First-principles data

## Ag2NiO2 [C2/m, no. 12]
DFT (r2SCAN) results
cell volume (Z = 2): 119.4 Å³